r2SCAN+rVV10 gives Re4Xe3O10F14 [P-1] a unit-cell volume of 499.4 Å³, a number of atoms in the cell of 31 and a volume per atom of 16.11 Å³.

r²SCAN predicts that AgZnInF6 [P-31c] has a unit cell volume (18 atoms) of 262.6 Å³.

PET-OMat-S (machine-learned potential) gives CuFeC2O6 [R-3, rhombohedral] a conventional cell volume (hexagonal axes) of 295.1 Å³ and a number of formula units Z of 3.

r²SCAN gives Co3Ga [P63/mmc] a cell volume (8 atoms) of 91.04 Å³.